Q: What does DFT-r2SCAN give for the (001) surface of AlSnF5 (P21/c)?
A: The surface ionization energy is 6.91 eV.

Task: estimate the DFT-r2SCAN result for CaAu4Zn2Al (R-3m).
Answer: states at Fermi level with spin-orbit coupling 0.32 per eV per atom

Task: estimate the r2SCAN+rVV10 result for a Pd (111) contact to α-In$_{2}$Se$_{3}$ monolayer (octahedral In down) (remark: the sheet didn't stay whole).
Answer: unrelaxed work of separation 1.64 J/m², spacing 2.20 Å, work function of the contact 5.39 eV and change of vacuum level on adding the sheet -1.29 eV

Q: What does r2SCAN+rVV10 with HSE06 band edges give for the Au (111)/Mg$_{2}$SiO$_{4}$ (100) interface?
A: The electron barrier is 4.42 eV.